DFT results

Task: estimate the r2SCAN+rVV10 result for orthorhombic RuAl2(111) on a cubic RuSi(100) substrate.
Answer: work of interfacial separation 3.39 J/m², shortest distance across the interface 2.39 Å and dipole potential step across the interface -0.359 eV

Q: What does r2SCAN+U shifted to the HSE06 gap give for trigonal CrPaTiO6 (P-31c)?
A: The long-wavelength refractive index is 2.29, the high-frequency dielectric constant ε∞ is 5.23, the optical constant n at 589 nm is 2.37, the birefringence in the long-wavelength limit is 0.203, the Δn at 589 nm is 0.219 and the Abbe number is 20.

Task: estimate the DFT-r2SCAN result for monoclinic PdCuGe (C2/m).
Answer: resistivity × MFP, worst axis 19.5 ×10⁻¹⁶ Ω m²

Q: What does DFT (LDA) give for a (111) slab of monoclinic Ca2Pt2Ge (C2/c)?
A: The surface energy γ is 1.15 J/m².

Q: What does r2SCAN with HSE06 band edges give for Yb on BP(110) (remark: this method failed a lab check: a barrier's change between two contacts on one III–V crystal; this method failed a lab check: a barrier's change between two nitrides or other such compounds on Si or Ge)?
A: The barrier height ΦBn is 1.28 eV and the barrier height ΦBp is 0.671 eV.

Task: estimate the r2SCAN+U result for monoclinic Li4CrVO6 (C2).
Answer: convex hull distance ΔE_hull 80 meV/atom and density 3.72 g/cm3

Q: What does DFT-r2SCAN give for cubic Ni8N (Fm-3m) (remark: metallic, and in good metals electrons carry most of the heat)?
A: The electronic thermal conductivity at 300 K from the Wiedemann–Franz law (PBEsol) is 28 W/mK, the B/G ratio is 3.22, the compressional wave velocity is 5.95 km s⁻¹, the transverse speed of sound is 2.79 km s⁻¹, the vm is 3.14 km s⁻¹, the Debye temperature TD is 432 K and the glass limit of κ_lat is 1.4 W/mK.

Q: What does DFT-r2SCAN give for tetragonal Ca2Rh3PtSn4 (P-4m2)?
A: The volume per atom is 21.4 A^3/atom.

Task: estimate the DFT-r2SCAN result for Sc4TiAs5 (I4/m).
Answer: modulus of rigidity (G) 64.3 GPa, elastic modulus (E) 158 GPa, negative ratio of transverse to axial strain 0.23, density 5.06 g/cm3, bulk modulus under hydrostatic loading 97.9 GPa and universal elastic anisotropy index 0.46

Q: What does r2SCAN+rVV10 give for amorphous Zn51Sn49 oxide (remark: a learned potential made the glass)?
A: The clamped-ion relative permittivity is 4.23 and the static dielectric constant is 14.9.

Q: What does r2SCAN+U give for trigonal FrU(PO4)2 (P-3m1)?
A: The U-site μ_spin magnitude (incl. SOC) is 0.82 μB and the net μ_spin (SOC) is 0.93 μB per formula unit.

Q: What does r2SCAN+U give for tetragonal MgNiO2 (P4/mmm)?
A: The E(VB) − E(VB−1) in the spin channel of the valence-band maximum is 0.00 eV.